formula; symmetry; functional; remark; result
orthorhombic LuTeF; Cmcm, #63; r²SCAN+rVV10; -; "unit cell volume 276.6 Å³; number of formula units Z 4; volume per atom 23.05 Å³"
cubic yttrium boride YB6; Pm-3m, #221; r²SCAN+rVV10; -; "volume of the conventional unit cell 68.18 Å³; number of formula units Z 1; volume per atom 9.740 Å³"
monoclinic calcium copper manganese oxide CaCuMn2O6; C2/m, #12; r²SCAN+U; -; unit-cell volume (Z = 2) 242.0 Å³
cubic barium scandium tantalum selenide Ba2ScTaSe6; Fm-3m, #225; r²SCAN+rVV10; -; "unit cell volume 1091 Å³; number of atoms in the cell 40"
Mg7Cd16Zn8VSe32; P1; r²SCAN+rVV10; -; "conventional cell volume 1673 Å³; number of formula units Z 1; volume per atom 26.14 Å³"
tetragonal intermetallic Ta3Nb2Zn; P4/mmm, #123; AM05; -; "unit-cell volume 101.2 Å³; number of formula units Z 1"
tetragonal niobium molybdenum oxide NbMoO5; P4/nmm, #129; PBEsol; -; "unit cell volume 194.4 Å³; number of atoms in the cell 14"
cubic Fe2Ca3Si3O12; Ia-3d, #230; HSE06; -; "unit cell volume 1758 Å³; number of formula units Z 8; volume per atom 10.99 Å³"
hexagonal manganese iron silicide Mn3Fe2Si3; P63/mcm, #193; r2SCAN; -; volume of the conventional unit cell (16 atoms) 194.7 Å³
alpha-Cr; -; PBE; -; "unit cell volume (2 atoms) 23.09 Å³; volume per atom 11.54 Å³"
Fe14AlGa; Cmmm; HSE06; doubtful; "unit-cell volume 405.0 Å³; number of formula units Z 2; volume per atom 12.66 Å³"
CuAl2S3I; Cm; HSE06; -; "volume of the conventional unit cell 317.1 Å³; number of atoms in the cell 14; volume per atom 22.65 Å³"
GaAl2NP2; I-4m2; PBE; -; "unit cell volume 200.9 Å³; number of atoms in the cell 12; volume per atom 16.74 Å³"
monoclinic H8NC3Cl; P21/c, #14; PBEsol; -; "unit cell volume 487.0 Å³; number of atoms in the cell 52"
rhombohedral aluminum zirconium sulfide AlZr4S8; R-3m, #166; r2SCAN; -; "volume of the unit cell (hexagonal axes) 820.6 Å³; number of atoms in the cell 39; volume per atom 21.04 Å³"
VS4At; P-1; r²SCAN+rVV10; -; "unit cell volume 312.6 Å³; number of atoms in the cell 12; volume per atom 26.05 Å³"